With r2SCAN, we obtain for Gd2Rh6B in R3m a cell volume (hexagonal axes) of 863.5 Å³ and a number of formula units Z of 6.